Calculated properties

At the SevenNet-0 (machine-learned potential) level, intermetallic Ta₅Pt in C2/m, #12 (-0.75% (100) biaxial strain) shows a lowest zone-center optical phonon frequency (negative if imaginary) of 47.90 cm-1.
At the r2SCAN+rVV10 level, Bi₄As₃S in Pm, #6 shows a N(EF) including spin-orbit coupling of 0.34 per eV per atom.
At the r2SCAN level, CaCu5-type Co₅Y shows a mass density of 7.72 g/cm^3, a formation energy with respect to competing phases of 23 meV per atom and an E_coh of 4.68 eV per atom. As measured, it has a density of 7.6 g/cm³ (X-ray density).
According to r2SCAN+rVV10, strontium magnesium tin selenide (SrMgSn₂Se₄) in P2/m, #10 has an energy above the ground-state hull of 119 meV per atom, an E_coh of 3.77 eV per atom, a mass density of 5.19 g/cm^3 and a formation energy per atom including spin-orbit coupling of -1.079 eV per atom.